## orthorhombic PbSnS2 (Pmc21)
r²SCAN + spin-orbit coupling results
VB spin splitting: 0.00 meV
valence-band spin-splitting coefficient α: 0.06 eV Å
spin-orbit-induced spin splitting in the conduction band: 480 meV

## NbPtGe (Pnma)
r2SCAN results
C11: 271 GPa
C12: 187 GPa
C13: 125 GPa
C22: 269 GPa
C23: 186 GPa
C33: 310 GPa

## amorphous Ge19Te81
r²SCAN+rVV10 results
remark: a learned potential made the glass
material density: 5.497 g/cm^3
Young's modulus: 18.501 GPa
mean coordination number (MCN): 2.517
average bond length: 2.728 Å
formation energy per atom: 0.087 eV/atom

## monoclinic K4GeO3(NH2)2 (P21/c)
r2SCAN results
C46: 0.0 GPa

## triclinic Fe4As5O13 (P-1)
r²SCAN+U results
energy offset ΔE to the next same-spin valence band: 0.02 eV
depth of the opposite-spin valence-band top below the VBM: 0.58 eV

## cubic YRhAgIn (F-43m)
r2SCAN results
mean Y Bader volume: 14.4 Å^3
mean Rh Bader volume: 23.4 Å^3
mean Ag Bader volume: 20.6 Å^3
mean In Bader volume: 19.8 Å^3

## rhombohedral Ba3Sc4O9 (R-3m), Zr-on-Sc substitution, growth environment most conducive to this defect, lattice site 6c (0, 0, 0.16)
r²SCAN with HSE06 band edges results
energy of defect formation with the Fermi level at the gap centre: -1.16 eV

## hexagonal scandium polonide (P63/mmc), (10-12) surface
PBEsol results
work function φ: 3.29 eV

## MoAgNi2 (I4/mmm)
HSE06 results
ΔE_f: 0.45 eV/atom

## Cr3Ir (Pm-3n), (100) surface, ending in half a plane of Cr over Cr2Ir
r2SCAN results
work function φ: 4.31 eV

## monoclinic Y6BeSe5 (C2/m), (1 3 1) surface
r2SCAN results
work function φ: 2.86 eV

## monoclinic HgPdP2O7 (C2/c)
HSE06 results
calculated smallest valence-to-conduction band separation at the same k-point: 3.50 eV
calculated fundamental gap including spin–orbit effects: 3.38 eV
calculated min. direct gap (incl. SOC): 3.43 eV

## I-copper tungsten selenide, conduction electrons
r²SCAN + spin-orbit coupling results
remark: The undoped crystal's own electrons and holes change the coefficient by 10 μV/K or more up to 10¹⁸ per cm³ at 900 K, and the second set's often at heavier doping and lower temperature too. Those values hang on the gap, and on giving electrons and holes the same relaxation time. r2SCAN usually makes a gap too narrow. HSE06 gives these bands a gap of 1.89 eV
maximum power factor per unit relaxation time (PF/τ) at 300 K: 15 ×10¹⁰ W/(m K² s)
maximum power factor per unit relaxation time (PF/τ) at 600 K: 29 ×10¹⁰ W/(m K² s)
maximum power factor per unit relaxation time (PF/τ) at 900 K: 32 ×10¹⁰ W/(m K² s)

## triclinic CuC10N2H8I2Cl2 (P-1)
r²SCAN+rVV10 results
ΔE_f: -0.06 eV/atom

## Sr2Pd4Bi3 (Cmce)
r2SCAN results
perceptual lightness L*: 74
a* (CIELAB colour): 5
CIE b*: 3
chroma in the CIE L*a*b* colour space: 6

## orthorhombic Cr2Se2S (Pbcn)
r²SCAN+rVV10 results
site magnetic moment (max.): 2.84 Bohr magnetons
μ_0M_s: 0.76 T
energy advantage of parallel spin alignment over the best alternative arrangement: 25 meV per magnetic atom